Simulation summary

HfPd2Al5 (space group I4/mmm)
functional: r2SCAN meta-GGA
imaginary dielectric function ε2 (interband only) at 0.5 eV: 23
imaginary dielectric function ε2 (interband only) at 0.75 eV: 20
imaginary dielectric function ε2 (interband only) at 1 eV: 29
imaginary dielectric function ε2 (interband only) at 1.25 eV: 31
imaginary dielectric function ε2 (interband only) at 1.5 eV: 32
imaginary dielectric function ε2 (interband only) at 2 eV: 27

Ta3W (space group Cmcm)
functional: r2SCAN meta-GGA
imaginary dielectric function ε2 (interband only) at 3 eV: 17
imaginary dielectric function ε2 (interband only) at 5 eV: 16

Nb2MoRu (space group P4/mmm)
functional: r2SCAN meta-GGA
imaginary dielectric function ε2 (interband only) at 3 eV: 22
imaginary dielectric function ε2 (interband only) at 5 eV: 18

Pd3InSb2 (space group Cmcm)
functional: r2SCAN meta-GGA
imaginary dielectric function ε2 (interband only) at 3 eV: 8.4
imaginary dielectric function ε2 (interband only) at 5 eV: 6.9

WPt2 (space group I4/mmm)
functional: r2SCAN meta-GGA
imaginary dielectric function ε2 (interband only) at 3 eV: 15
imaginary dielectric function ε2 (interband only) at 5 eV: 11

ordered Hf0.5Zr0.5Co (space group Fm-3m)
functional: r2SCAN meta-GGA
imaginary dielectric function ε2 (interband only) at 3 eV: 19
imaginary dielectric function ε2 (interband only) at 5 eV: 13

Sc2PtSi2 (space group Immm)
functional: r2SCAN meta-GGA
imaginary dielectric function ε2 (interband only) at 3 eV: 10
imaginary dielectric function ε2 (interband only) at 5 eV: 11

Y6C2PS3 (space group C2/m)
functional: r2SCAN meta-GGA
imaginary dielectric function ε2 (interband only) at 0.5 eV: 3.6
imaginary dielectric function ε2 (interband only) at 0.75 eV: 0.91
imaginary dielectric function ε2 (interband only) at 1 eV: 0.32
imaginary dielectric function ε2 (interband only) at 1.25 eV: 0.14
imaginary dielectric function ε2 (interband only) at 1.5 eV: 0.49
imaginary dielectric function ε2 (interband only) at 2 eV: 5.3